Computed values

Compound; Space group; Case; Theory; WF [eV]
Be5Sb2Te4; I41/amd; (101) surface; r2SCAN; 5.02